DFT results

Task: estimate the DFT-r2SCAN result for K$_2$TlNpF$_8$ in I-4m2.
Answer: calculated band gap 0.65 eV

Task: estimate the DFT-HSE06 result for C$_{10}$H$_{15}$AuClOP in P-1.
Answer: calculated band gap 4.62 eV